First-principles data

| Crystal | Symmetry | Theory | Result |
|---|---|---|---|
| tetragonal ZrGeO4 | I41/amd | r2SCAN meta-GGA | unit cell volume 283.5 Å³; number of formula units Z 4; volume per atom 11.81 Å³ |
| tetragonal NiIr2W3 | P4/mmm | PET-OMat-S (machine-learned potential) | unit cell volume 87.60 Å³; number of formula units Z 1 |
| δ-PbCsI3 | Pnma | r2SCAN0 | unit cell volume (Z = 4) 923.2 Å³; volume per atom 46.16 Å³ |
| tetragonal Ga3F8 | I4/mmm | r2SCAN meta-GGA | unit cell volume (44 atoms) 763.0 Å³ |